Computed values

Ba6Au5Sn (Immm)
functional: DFT-r2SCAN
electronic DOS at the Fermi energy: 0.75 per eV per atom

V4FeRu5 (P4/mmm)
functional: DFT-r2SCAN
electronic DOS at the Fermi energy: 0.89 per eV per atom

CaAu4Zn2Sn (R-3m)
functional: DFT-r2SCAN
electronic DOS at the Fermi energy: 0.39 per eV per atom

Hf3TaNi12 (P4/mmm)
functional: DFT-r2SCAN
electronic DOS at the Fermi energy: 0.73 per eV per atom

PdCu3Zn (C2/m)
functional: DFT-r2SCAN
electronic DOS at the Fermi energy: 0.30 per eV per atom

Ba3As (R-3m)
functional: r2SCAN+rVV10
electronic DOS at the Fermi energy: 0.19 per eV per atom

Ba5SrMg6 (Immm)
functional: DFT-r2SCAN
electronic DOS at the Fermi energy: 0.80 per eV per atom

Tm5Pt4 (Pnma)
functional: DFT-r2SCAN
electronic DOS at the Fermi energy: 0.60 per eV per atom

Ti2V3Mn (R-3m)
functional: DFT-r2SCAN
electronic DOS at the Fermi energy: 1.15 per eV per atom

CaAuZnSi2 (I-4m2)
functional: DFT-r2SCAN
electronic DOS at the Fermi energy: 0.20 per eV per atom

Cr8Rh (I4/mmm)
functional: DFT-r2SCAN
electronic DOS at the Fermi energy: 0.64 per eV per atom

V2MnB2 (Immm)
functional: DFT-r2SCAN
electronic DOS at the Fermi energy: 0.51 per eV per atom